DFT results

Ni$_3$FeSe$_4$ (P-43m, no. 215) by r²SCAN => wavelength of the dip in R(λ) 570 nm, reflectance at the dip minimum 33 %
InAlSb$_2$ (R3m, no. 160), (0001) in-plane biaxial strain of +1% by r²SCAN => electron effective mass 0.06 m_e
CdSnGeAsP (P1, no. 1), for T = 300 K by r²SCAN => cubic anharmonic force as a percentage of the harmonic force at classical thermal displacements 18, percentage share of four-phonon interactions in the scattering of heat-conducting phonons 15, wave-like tunneling share of κ$_L$ in percent 2
BaLu2Te4 (Pnma) by r²SCAN+rVV10 shifted to the HSE06 gap => calculated blueshift of the absorption onset from the bandgap 0.88 eV, lowest photon energy with direct absorption coefficient α$_{dir}$ ≥ 10 μm⁻¹ 2.84 eV, direct absorption coefficient at 589 nm 0.70 per μm, ideal solar cell efficiency for a 0.5 μm thick absorber with direct absorption only 12.2 %
RbCuSe (P6$_3$/mmc, no. 194) by r²SCAN+rVV10 => shear modulus 25 GPa, modulus of elasticity 63 GPa
Sr$_2$AgAu$_3$Sn$_4$ (P-4m2, no. 115) by r²SCAN => imaginary dielectric function ε$_2$ (interband only) at 3 eV 12, imaginary dielectric function ε$_2$ (interband only) at 5 eV 5.4
PdSe$_2$ (P2$_1$/c, no. 14) by rVV10 => calculated band gap E$_g$ 0.00 eV; vs experiment: PdSe2 (distorted pyrite-type orthorhombic, Pbca): band gap 0.4 eV
C$_9$H$_8$O$_4$S (P-1, no. 2) by r²SCAN+rVV10 => 45 component of the elastic stiffness tensor in Voigt notation -1.0 GPa, 46 component of the elastic stiffness tensor in Voigt notation 5.4 GPa, 56 component of the elastic stiffness tensor in Voigt notation 1.8 GPa
titanium diboride (0001) [P6/mmm] on calcium sulfate (001) [Cmcm] by r²SCAN+rVV10 (remark: this method failed a lab check: work of separation) => work of separation per unit area 0.893 J m-2
BiTaO$_4$ (Pnc2, no. 30) by r²SCAN => maximum longitudinal piezoelectric stress coefficient 3.32 C/m2, maximum longitudinal piezoelectric strain constant 45.5 pC/N, largest piezoelectric shear constant d 114 pC/N, absolute value of the hydrostatic piezoelectric charge coefficient 16.6 pC/N, maximum longitudinal piezoelectric voltage coefficient 94.6 mV m/N, max. coupling kt² 22.2 %
BaCaPd (P2$_1$/m, no. 11) by PBEsol => bulk modulus B 20 GPa
CuBSeS (Cc, no. 9), S on the Se site (S$_{\mathrm{Se}}$), Δμ at the growth limit of lowest defect ΔH$_f$ by r²SCAN with HSE06 band edges => defect formation energy E^f for a mid-gap Fermi level -0.04 eV